Simulation summary

Crystal	Symmetry	System	Theory	Remark	net spin moment [μB/atom]
NaLaTc2O8	#82	-	DFT-r2SCAN	-	0.00
MnNiO2	Cmmm	at 8 GPa	DFT-r2SCAN	-	1.22
Co3S8	#148	-	DFT-r2SCAN	-	0.09
Mn4Pt15Ga	P4/mmm	-	DFT-r2SCAN	-	0.92
CsCuOsBr6	P312	-	r2SCAN+rVV10	-	0.22
MgTe9	#5	-	r2SCAN+rVV10	-	0.00
Cs2CaVCl6	Fm-3m	-	r2SCAN+U+rVV10	-	0.00
Ni15PdGe4	#123	-	DFT-r2SCAN	-	0.21
Ni3Ga2Al2	#139	-	DFT-r2SCAN	-	0.00
T2-Nb5SiB2	-	-	DFT-r2SCAN	-	0.00
UCo5Si3	#123	(001)-plane biaxial strain: +0.75%	r2SCAN-L	-	0.76
NbNi3Se5	P21/m	-	r2SCAN+rVV10	-	0.05
Co5Ir	#123	(001)-plane biaxial strain: -0.5%	PBEsol+SOC	-	1.27
Zr6Co2N	#14	-	DFT-r2SCAN	-	0.00
CoCrWO6	P42nm	-	r2SCAN+U	-	0.00
Tl4CeBi3Se8	R-3m	-	r2SCAN+rVV10	-	0.00
BaZn2Sn2	I4/mmm	-	DFT-r2SCAN	-	0.00
Fe2SnS4	#111	-	DFT-r2SCAN	-	0.00
Cs2La2(SeO3)(TeO3)I4	Pm	-	DFT-HSE06	-	0.00
Al2Sn2O7	#15	-	r2SCAN+rVV10	-	0.00
Mg7NiO8	#123	-	r2SCAN+U	-	0.00
Hf3ZrCrFeAl6	R3m	-	DFT-r2SCAN	the magnetic order is undecided	0.33
MnCu8	#139	-	DFT-HSE06	not the ground state	0.50
CaAl4As4	#156	-	DFT-r2SCAN	-	0.00